compound & space group & experiment & theory & remark & result \\
\hline
MgIn on GaN(000-1) & - & - & r2SCAN with HSE06 band edges & this method failed its lab check & electron barrier -0.27 eV; hole barrier 3.42 eV \\
rhombohedral NbTaLi2O6 & R3 & - & r²SCAN & - & electronic permittivity 4.79; ionic permittivity 32.1; refractive index 2.19; birefringence 0.021; reflectance below the gap 0.139; electronic polarisability 14.1 Å³ per formula unit \\
tetragonal Pt2ZrSc2 & P4/mbm & - & r²SCAN & - & resistivity times mean free path along worst axis 16.6 ×10⁻¹⁶ Ω m² \\
Ga2ZnO4 spinel & - & static permittivity 9.8 (spinel, at 9 GHz, depends on ceramic density) & r²SCAN & - & static dielectric constant 10.5 \\